DFT results

| formula | space group | functional | result |
|---|---|---|---|
| InNZr$_2$ MAX phase | - | r2SCAN meta-GGA | unit cell volume (Z = 2) 139.7 Å³; volume per atom 17.46 Å³ |
| cubic PtIn$_2$ intermetallic | Fm$\bar{3}$m | r2SCAN meta-GGA | unit cell volume 263.2 Å³; number of formula units Z 4; volume per atom 21.94 Å³ |
| tetragonal Ag$_2$Cu intermetallic | I4/mcm | EAM (force field) | unit cell volume 191.7 Å³; number of atoms in the cell 12 |
| triclinic Cu$_2$GeS$_3$TeZn | P1 | PET-OMat-S+D3(BJ) (machine-learned potential) | unit cell volume 322.3 Å³; number of formula units Z 2 |
| tetragonal Ba$_4$Mg$_3$Zn intermetallic | P4/mmm | r2SCAN+SOC | unit cell volume 317.3 Å³; number of formula units Z 1 |
| orthorhombic TaNbNi$_6$ intermetallic | Cmmm | PET-OMAD-S (machine-learned potential) | unit cell volume 190.5 Å³; number of formula units Z 2 |
| monoclinic magnesium cadmium tungsten oxide (MgCdW$_2$O$_8$) | P2 | CHGNet 0.3.0 (machine-learned potential) | unit cell volume 149.0 Å³; number of formula units Z 1 |
| brannerite-type MgV2O6 | C2/m | r2SCAN meta-GGA | unit cell volume (18 atoms) 202.5 Å³ |
| rhombohedral BaPdCuGa intermetallic | R3m | PET-MAD-S 1.6 (machine-learned potential) | unit cell volume (hexagonal axes) 279.1 Å³; number of formula units Z 3 |
| Ag2CdPbO4 | I-42m | r2SCAN meta-GGA | unit cell volume (Z = 2) 272.0 Å³ |
| orthorhombic Ti$_4$LiCu intermetallic | Cmmm | PET-OMat-S (machine-learned potential) | unit cell volume 190.1 Å³; number of atoms in the cell 12 |
| Y3InC | Pm-3m | r2SCAN meta-GGA | unit cell volume 119.0 Å³; number of formula units Z 1; volume per atom 23.80 Å³ |
| monoclinic Cs$_3$NbS$_3$Te | Pm | r2SCAN+rVV10 | unit cell volume (32 atoms) 1220 Å³; volume per atom 38.12 Å³ |
| KTlS5 | Cm | DFT-LDA | unit cell volume (Z = 2) 334.8 Å³; volume per atom 23.92 Å³ |
| LaTiNO2 | Pmma | DFT (PBE) | unit cell volume 125.0 Å³; number of atoms in the cell 10; volume per atom 12.50 Å³ |
| hexagonal zirconium arsenide (Zr$_3$As) | P6$_3$/mmc | PET-OMAD-S (machine-learned potential) | unit cell volume (8 atoms) 156.3 Å³; volume per atom 19.53 Å³ |